TaNbGa2 in Pmc21 by r²SCAN => hull distance 70 meV atom⁻¹, crystal binding energy relative to isolated atoms 5.34 eV/atom, DOS at EF 0.18 per eV per atom, unrenormalized Sommerfeld coefficient γ0 1.72 mJ/(mol K²), crystal density 10.47 g cm⁻³, energy of formation including the spin-orbit interaction -0.330 eV/atom
orthorhombic Pa3B2C4 in Immm by r²SCAN => hull distance 0.0 meV atom⁻¹, crystal binding energy relative to isolated atoms 7.52 eV/atom, DOS at EF 0.41 per eV per atom, unrenormalized Sommerfeld coefficient γ0 8.73 mJ/(mol K²), crystal density 10.94 g cm⁻³, energy of formation including the spin-orbit interaction -0.661 eV/atom
Zn18Al11 in Cm by r²SCAN => hull distance 103 meV atom⁻¹, crystal binding energy relative to isolated atoms 2.17 eV/atom, DOS at EF 0.29 per eV per atom, unrenormalized Sommerfeld coefficient γ0 19.7 mJ/(mol K²), crystal density 5.34 g cm⁻³
orthorhombic FeOTe in Pmma by r2SCAN+rVV10 => hull distance 217 meV atom⁻¹, crystal binding energy relative to isolated atoms 4.21 eV/atom, DOS at EF 0.57 per eV per atom, unrenormalized Sommerfeld coefficient γ0 4.05 mJ/(mol K²), crystal density 6.60 g cm⁻³, energy of formation including the spin-orbit interaction -0.784 eV/atom
monoclinic FeAuSb4 in P2/m by r²SCAN => hull distance 35 meV atom⁻¹, crystal binding energy relative to isolated atoms 3.04 eV/atom, DOS at EF 0.33 per eV per atom, unrenormalized Sommerfeld coefficient γ0 4.62 mJ/(mol K²), crystal density 8.62 g cm⁻³, energy of formation including the spin-orbit interaction -0.003 eV/atom
orthorhombic Cu2MnTe4 in Imma by r²SCAN => hull distance 61 meV atom⁻¹, crystal binding energy relative to isolated atoms 3.04 eV/atom, DOS at EF 0.62 per eV per atom, unrenormalized Sommerfeld coefficient γ0 10.29 mJ/(mol K²), crystal density 6.64 g cm⁻³, energy of formation including the spin-orbit interaction -0.171 eV/atom
tetragonal Hf5VRh4 in P4/mmm by r²SCAN => hull distance 34 meV atom⁻¹, crystal binding energy relative to isolated atoms 6.56 eV/atom, DOS at EF 0.71 per eV per atom, unrenormalized Sommerfeld coefficient γ0 16.7 mJ/(mol K²), crystal density 12.95 g cm⁻³, energy of formation including the spin-orbit interaction -0.744 eV/atom
monoclinic ZrNb2Te6 in C2/m by r2SCAN+rVV10 => hull distance 58 meV atom⁻¹, crystal binding energy relative to isolated atoms 4.50 eV/atom, DOS at EF 0.27 per eV per atom, unrenormalized Sommerfeld coefficient γ0 5.67 mJ/(mol K²), crystal density 6.85 g cm⁻³, energy of formation including the spin-orbit interaction -0.657 eV/atom
orthorhombic Co6GaAl5 in Cmmm by r²SCAN => hull distance 0.0 meV atom⁻¹, crystal binding energy relative to isolated atoms 4.58 eV/atom, DOS at EF 0.19 per eV per atom, unrenormalized Sommerfeld coefficient γ0 5.4 mJ/(mol K²), crystal density 6.76 g cm⁻³
monoclinic Ag3Ni(PO4)2 in C2/m by r2SCAN+U => hull distance 21 meV atom⁻¹, DOS at EF 0.26 per eV per atom, unrenormalized Sommerfeld coefficient γ0 8.7 mJ/(mol K²), crystal density 5.81 g cm⁻³
orthorhombic Ti3Pd4Al in Pmma by r²SCAN => hull distance 42 meV atom⁻¹, crystal binding energy relative to isolated atoms 4.88 eV/atom, DOS at EF 0.77 per eV per atom, unrenormalized Sommerfeld coefficient γ0 14.48 mJ/(mol K²), crystal density 8.12 g cm⁻³
rhombohedral BaSrZnGa in R3m by r2SCAN+rVV10 => hull distance 15 meV atom⁻¹, crystal binding energy relative to isolated atoms 2.56 eV/atom, DOS at EF 0.52 per eV per atom, unrenormalized Sommerfeld coefficient γ0 4.92 mJ/(mol K²), crystal density 4.14 g cm⁻³
monoclinic Sc8CoGa2 in C2/m by r²SCAN => hull distance 77 meV atom⁻¹, crystal binding energy relative to isolated atoms 4.18 eV/atom, DOS at EF 0.80 per eV per atom, unrenormalized Sommerfeld coefficient γ0 20.8 mJ/(mol K²), crystal density 4.05 g cm⁻³
LaCePt2Sb2 in P3m1 by r2SCAN+rVV10 => hull distance 6 meV atom⁻¹, crystal binding energy relative to isolated atoms 5.67 eV/atom, DOS at EF 0.16 per eV per atom, unrenormalized Sommerfeld coefficient γ0 2.28 mJ/(mol K²), crystal density 10.21 g cm⁻³, energy of formation including the spin-orbit interaction -1.250 eV/atom
tetragonal Y4Cu2AuSb8 in I-42m by r²SCAN => hull distance 37 meV atom⁻¹, crystal binding energy relative to isolated atoms 3.93 eV/atom, DOS at EF 0.29 per eV per atom, unrenormalized Sommerfeld coefficient γ0 10.2 mJ/(mol K²), crystal density 7.48 g cm⁻³, energy of formation including the spin-orbit interaction -0.734 eV/atom
rhombohedral Cs5PtBi2 in R-3m by r2SCAN+rVV10 => hull distance 34 meV atom⁻¹, crystal binding energy relative to isolated atoms 2.35 eV/atom, DOS at EF 0.49 per eV per atom, unrenormalized Sommerfeld coefficient γ0 9.20 mJ/(mol K²), crystal density 5.96 g cm⁻³, energy of formation including the spin-orbit interaction -0.458 eV/atom